Task: estimate the r2SCAN+rVV10 result for Bi2InKFr2 (Ibam).
Answer: ΔEf -0.5 eV per atom

Q: What does r2SCAN give for Ag2Y3Ge4 (C2/m)?
A: The ΔEf is -0.6 eV per atom.

Q: What does AM05 give for Zn4MgSeTe4 (R3m) (remark: doubtful: it includes the strain energy of another functional's geometry)?
A: The ΔEf is -0.5 eV per atom.

Q: What does LDA give for MgSb4O8 (P-1) (remark: doubtful: it includes the strain energy of another functional's geometry)?
A: The ΔEf is -1.6 eV per atom.

Q: What does PBE+U give for PbCr3SnO9 (Cc)?
A: The ΔEf is -1.8 eV per atom.

Task: estimate the r2SCAN result for Ru3Nb (P63/mmc).
Answer: ΔEf -0.1 eV per atom

Task: estimate the vdW-DF3-opt2 result for K2SO4 (Pnma).
Answer: ΔEf -2.0 eV per atom
When K2SO4 (Pnma) is measured, the formation enthalpy is -1437.8 kJ/mol (arcanite, 298 K).

Task: estimate the r2SCAN+rVV10 result for MnCoSe2 (P-4m2) (remark: doubtful: it relaxed to a cell whose proportions differ from the given one's by over 8%).
Answer: ΔEf -0.4 eV per atom

Q: What does r2SCANh give for Mn3Ta2O8 (I41/a)?
A: The ΔEf is -2.7 eV per atom.

Task: estimate the r2SCAN result for Pd4Ag3Au (I4/mmm).
Answer: ΔEf -0.1 eV per atom

Task: estimate the r2SCAN result for InTiRu2 (P4/mmm).
Answer: ΔEf -0.5 eV per atom

Q: What does r2SCAN give for Mn3Rh2Pt (P-3m1)?
A: The ΔEf is -0.5 eV per atom.

Q: What does r2SCAN give for CrCoCuIn (P4/nmm) (remark: doubtful: it includes the strain energy of another functional's geometry)?
A: The ΔEf is 0.2 eV per atom.

Q: What does PBEsol give for Sc5YC4 (C2/m)?
A: The ΔEf is -0.4 eV per atom.

Q: What does r2SCAN give for BaMg2PdAl (P4/mmm)?
A: The ΔEf is -0.4 eV per atom.

Task: estimate the PBEsol result for PtNi2Co2Fe (Cm) (2 + 2 superlattice) (remark: doubtful).
Answer: ΔEf -0.1 eV per atom